DFT results

| crystal | space group | case | functional | remark | mean lateral strain ε_lat [%] |
|---|---|---|---|---|---|
| hafnium indium carbide MAX phase | - | under uniaxial strain of -2% in the [11̄00] direction | r2SCAN | - | 0.410 |
| ordered Sc₀.₅In₀.₂₅Ga₀.₂₅N | P3m1 | under uniaxial strain of -0.8% in the [0001] direction | r2SCAN | - | 0.266 |
| BaSnF₆ (barium hexafluorostannate) | R3̄m | under uniaxial strain of +2% in the [112̄0] direction | r2SCAN | - | -0.506 |
| Hf2TaS2Se4 | P3m1 | -1.6% uniaxial strain along [0001] | r2SCAN+rVV10 | - | 0.063 |
| Fe5Ni | P4/mmm | -3% uniaxial strain along [001] | r2SCAN | not the ground state | 1.261 |
| In₄NAs₃ | P3m1 | under uniaxial strain of +3% in the [0001] direction | r2SCAN | - | -0.769 |
| AgCu₅ | P4/mmm | under uniaxial strain of +1.5% in the [110] direction | r2SCAN | - | -0.634 |